Calculated properties

formula & space group & method & reflectance (450 nm) [%] & reflectance (550 nm) [%] & reflectance (633 nm) [%] & reflectance (650 nm) [%] \\
\hline
Hf3Ru2 & P4/mmm & r2SCAN & 47 & 52 & 51 & 52 \\
orthorhombic LaNiSi2 & #63 & r2SCAN & 44 & 46 & 49 & 49 \\
monoclinic Cu3Ag & #15 & r2SCAN & 56 & 67 & 75 & 78 \\
tetragonal LaSnSb2 & #123 & r2SCAN+rVV10 & 62 & 62 & 64 & 65 \\